With HSE03, we obtain for Ga (space group Pa3̄) a computed band gap of 0.00 eV. Experiment gives Ga (Cmce) a band gap of 0 eV (a metal, no gap).

Calculations on Pt6AgIn8 (space group R-3) with DFT-r2SCAN yield a resistivity times mean free path along worst axis of 19.6 ×10⁻¹⁶ Ω m².

Calculations on BaSi₄O₉ (space group P6̄c2) (300 K) with DFT-r2SCAN yield a median speed (heat carriers along the worst direction) of 2.1 km/s and a median lifetime (heat carriers along the worst direction) of 4.2 ps.

With DFT-r2SCAN, we obtain for intermetallic Mg₂Rh₃Ga₅ (space group C2/c) a states at the Fermi level per eV per atom of its element (Rh 4d) of 0.48, a states at the Fermi level per eV per atom of its element (Ga 4s) of 0.058 and a states at the Fermi level per eV per atom of its element (Ga 4p) of 0.31.

Calculations on the magnesium aluminum vanadium sulfide Mg₂Al₃VS₈ (space group R3̄m) with DFT-r2SCAN yield a largest spin moment within a sphere of 1.73 μB.

With r²SCAN with HSE06 band edges, we obtain for an YIr contact to GaN(0001) (remark: this method failed its lab check) an electron barrier of 0.62 eV and a hole barrier of 2.53 eV.

With DFT-r2SCAN, we obtain for RbNa₄CuO₂Se (space group P4/mmm) (fixed KNa₄CuO₂Se cell) (remark: without LO-TO splitting) a highest zone-center phonon frequency of 703 cm-1.

With r²SCAN+SOC, we obtain for the hafnium zirconium niobium nitride HfZr₂NbN₄ (space group P3m1) a formation energy of -1.71 eV/atom.

Calculations on intermetallic Ir₂MnGa (space group P4/mmm) with DFT-r2SCAN yield a plasma frequency of 2.92 eV, a rms Fermi velocity of 3.42 ×10⁵ m/s, a resistivity times mean free path of 21.8 ×10⁻¹⁶ Ω m², a lowest plasma frequency of 2.43 eV, a highest plasma frequency of 3.71 eV and a resistivity times mean free path along best axis of 13.3 ×10⁻¹⁶ Ω m².

With DFT-PBEsol, we obtain for intermetallic CrNi₅ (space group Cmmm) a density of states within about 0.2 eV of the Fermi level of 1.482 states/eV per atom, a spin polarisation near the Fermi level of 20.99 %, a largest spin moment on one atom of 1.256 μB, a magnetocrystalline anisotropy (positive for an easy axis) of 0.011 meV/atom, a magnetocrystalline anisotropy per volume (positive for an easy axis) of 0.175 MJ/m³ and an orbital moment of the most magnetic element of 0.008 μB.

With SCAN, we obtain for BiCdO₂Cl (space group P2₁/m) a formation energy of -1.29 eV/atom.

With r²SCAN + spin-orbit coupling, we obtain for electrons in Ag2HgGeTe2S2 (space group Fmm2) (remark: The undoped crystal's own electrons and holes change the coefficient by 10 μV/K or more up to 10¹⁸ per cm³ at 300 K, up to 10¹⁹ at 600 K and up to 10²⁰ at 900 K, and the second set's often at heavier doping and lower temperature too. Those values hang on the overlap, and on giving electrons and holes the same relaxation time. r2SCAN can close a real gap. HSE06 gives these bands a gap of 0.43 eV) a highest power factor over relaxation time (with a coefficient of at least 100 microvolt per K, 600 K) of 9.1 ×10¹⁰ W/(m K² s) and a highest power factor over relaxation time (with a coefficient of at least 100 microvolt per K, 900 K) of 23 ×10¹⁰ W/(m K² s).

With DFT-r2SCAN, we obtain for intermetallic Y₂Rh₂Ag (space group P4/mbm) a mean Bader basin volume (Y) of 15.0 Å³, a mean Bader basin volume (Rh) of 23.9 Å³ and a mean Bader basin volume (Ag) of 23.9 Å³.

With DFT-HSE06, we obtain for carbon hopping between interstitial positions in lanthanum oxide La₂O₃ (hexagonal, doubly negative) (remark: this method missed its lab check) a migration barrier (within the (0 0 1) plane) of 2.02 eV.

Calculations on electrons in barium vanadium oxide BaV₂O₆ (space group C2/m) with r²SCAN + spin-orbit coupling (remark: The electrons are so heavy that they may hop rather than move in bands, which the calculation assumes) yield a highest power factor over relaxation time (300 K) of 14 ×10¹⁰ W/(m K² s), a highest power factor over relaxation time (600 K) of 18 ×10¹⁰ W/(m K² s) and a highest power factor over relaxation time (900 K) of 18 ×10¹⁰ W/(m K² s).

Calculations on Pb₃CdS₂Se₂ (space group R3m) (uniaxial strain ε = -1.5% along [112̄0]) with PET-OMAD-S (machine-learned potential) yield a lowest optical phonon at the zone centre (negative if imaginary) of 39.30 cm⁻¹.